First-principles data

Compound	Space group	Theory	Remark	Result
CsZnBe2F8	R-3	r2SCAN	-	magnetic moment per formula unit 1.00 μB
SrBiFeNbO6	R3	PBEsol+SOC	another spin order may be lower	magnetic moment 4.00 μB/formula unit
ThCo2Sn2	I4/mmm	r2SCAN	-	magnetic moment 2.08 μB/formula unit
filled skutterudite LaRu4P12	-	r2SCAN+D4	-	net magnetic moment per formula unit 0.00 μB
LaBi2TiO6	P3m1	r2SCAN+rVV10	another spin order may be lower	total spin moment 1.00 μB/formula unit
Rb6OSeF2	R-3	r2SCAN	-	magnetic moment 0.00 μB per formula unit
Rh3Ga	I4/mmm	r2SCAN	-	net magnetic moment 0.00 μB/formula unit
LiPa2O5	C2/c	r2SCAN	-	magnetic moment 1.00 μB per formula unit
KGaMo3O8	P63mc	r2SCAN	-	total spin moment per formula unit 0.00 μB
MnFe3Ir12	P4/mmm	r2SCAN	-	net magnetic moment per formula unit 0.00 μB
Zr3Co2Ge3	Cmcm	r2SCAN	the magnetic order is undecided	magnetic moment per formula unit 0.00 μB
CuNiO2	C2/m	r2SCAN+U	-	magnetic moment per formula unit 0.00 μB
Pt3Al	Pm-3m	PBE	-	total magnetic moment 0.00 μB per formula unit
CaFe2Sb2(PO4)6	R-3	r2SCAN+U	-	net moment 0.00 μB per formula unit
rhombohedral Bi2Se3	R-3m	r2SCAN+D3	-	total magnetic moment 0.00 μB/formula unit
Fe5CoNi4	P2/m	PBEsol	another spin order may be lower	magnetic moment per formula unit 16.25 μB
arsenopyrite-type FeSbS	-	r2SCAN+rVV10	-	total magnetic moment 0.00 μB per formula unit
SrRuO3	I4/mcm	PBEsol	-	magnetic moment 1.75 μB per formula unit
Ti3Ru2Al3	Pmm2	r2SCAN	another spin order may be lower	magnetic moment 1.68 μB/formula unit
WReS3Se	P3m1	LDA	-	magnetic moment 0.00 μB per formula unit
RaCdTlH	P4/nmm	rev-vdW-DF2	-	net magnetic moment 0.00 μB per formula unit
Re7CN2	P63/mmc	r2SCAN	-	net moment 0.00 μB/formula unit
TlNiF6	R-3	PBEsol	other calculations of this phase find no net moment	net moment 1.00 μB per formula unit
LiGe3AsTe5	R3m	optB86b-vdW	-	net magnetic moment per formula unit 0.00 μB